HSE06+D3 gives Cs3LiAg2TeS2 [P21/m] a net magnetic moment of 0.00 μB/formula unit.

DFT-PBEsol gives iron cobalt silicide (FeCoSi) [P6₃/mmc, no. 194] a net magnetic moment of 2.15 μB/formula unit.

rVV10 gives iron nickel iodide (FeNiI₄) [P2₁/m, no. 11] (remark: another spin order may be lower) a net magnetic moment of 6.0 μB/formula unit.

PBE+U predicts that Tl3BiV2O8 [P-3m1] has a net magnetic moment of 0.00 μB/formula unit.

DFT-HSE06 predicts that zinc scandium gallium oxide (ZnScGaO₄) [P2/m, no. 10] has a net magnetic moment of 0.00 μB/formula unit.

DFT-r2SCAN predicts that CsFe₂AsS [I4mm, no. 107] has a net magnetic moment of 0.00 μB/formula unit.

DFT-r2SCAN predicts that uranium nickel germanide (UNiGe) [Pnma, no. 62] has a net magnetic moment of 0.00 μB/formula unit.

mBEEF predicts that intermetallic Pt₃Ni₄ [C2/m, no. 12] (remark: another spin order may be lower) has a net magnetic moment of 4.46 μB/formula unit.

DFT-PBEsol gives intermetallic CrPt₆Bi [P4/mmm, no. 123] (remark: another spin order may be lower) a net magnetic moment of 3.45 μB/formula unit.

DFT-PBE predicts that platinum manganese [Pm3̄m, no. 221] (remark: not the ground state) has a net magnetic moment of 4.48 μB/formula unit.

DFT-HSE06 gives chromium nickel sulfide (CrNi₂S₄) [P1̄, no. 2] (remark: not the ground state) a net magnetic moment of 1.12 μB/formula unit.

DFT-r2SCAN predicts that barium bismuth platinum oxide (Ba₂BiPtO₆) [Fm3̄m, no. 225] has a net magnetic moment of 0.61 μB/formula unit.